Computed values

Fe2AsS3 (space group P2_1) / r²SCAN / cell volume (Z = 2) 169.9 Å³
Cu (space group Fm-3m) / MS-PBEl / cell volume 45.50 Å³ / number of atoms in the cell 4
AgZn4 (space group I4/mmm) / PET-OMat-S (machine-learned potential) / unit-cell volume 155.7 Å³ / number of atoms in the cell 10
Ba4ClF7 (space group Pm) / HSE / unit cell volume 252.9 Å³ / number of formula units Z 1 / volume per atom 21.07 Å³
Ir2PdSi2 (space group P4/mbm) / SevenNet-0 (machine-learned potential) / unit cell volume (10 atoms) 140.7 Å³ / volume per atom 14.07 Å³
Ga4Se3S (space group P3m1) / PBE+D3(BJ) / cell volume 189.0 Å³ / number of formula units Z 1
TlIn4Cl2Br3 (space group C2/m) / r²SCAN+rVV10 / volume of the unit cell 673.7 Å³ / number of formula units Z 2 / volume per atom 33.69 Å³
BaNbSbO6 (space group Cm) / DFT-LDA / unit cell volume (Z = 2) 275.9 Å³ / volume per atom 15.33 Å³
TiCr5Tl2 (space group P-4m2) / OFR2 / unit cell volume 114.9 Å³ / number of formula units Z 1
CsNiO2 (space group I-42d) / r²SCAN / unit cell volume (16 atoms) 280.3 Å³ / volume per atom 17.52 Å³
PtCo3Ge2Si2 (space group Pm) / GGA-PBEsol / unit cell volume 103.3 Å³ / number of formula units Z 1
Sr2CaSe3 (space group Cmcm) / HSE / unit-cell volume 708.2 Å³ / number of atoms in the cell 24 / volume per atom 29.51 Å³
La3Ag4Sn4 (space group Immm) / r²SCAN / unit cell volume (22 atoms) 558.4 Å³ / volume per atom 25.38 Å³
Ag2HgSiTe4 (space group I-42m) / PET-OMat-S (machine-learned potential) / volume of the conventional unit cell (Z = 2) 520.4 Å³ / volume per atom 32.53 Å³
Au2Ag8Zn (space group C2/m) / PET-MAD-S 1.6 (machine-learned potential) / volume of the conventional unit cell 377.9 Å³ / number of atoms in the cell 22
chalcopyrite CuBSe2 / r²SCAN / unit-cell volume (16 atoms) 270.2 Å³ / volume per atom 16.89 Å³